crystal	space group	functional	result
AgTeSe₂	I4mm	r2SCAN meta-GGA	nearest-neighbour Te–Se distance 2.64 Å; nearest-neighbour Ag–Se distance 2.82 Å
SnAgPtPd	F4̄3m	r2SCAN meta-GGA	nearest-neighbour Pd–Ag distance 2.80 Å; nearest-neighbour Pd–Sn distance 2.80 Å; nearest-neighbour Pt–Ag distance 2.80 Å
MnVTa₂	P4/mmm	r2SCAN meta-GGA	nearest-neighbour Ta–Mn distance 2.69 Å; nearest-neighbour Ta–V distance 2.69 Å
InCo₂Br₈	C2/m	r2SCAN+U+rVV10	nearest-neighbour Co–Br distance 2.33 Å; nearest-neighbour In–Br distance 2.66 Å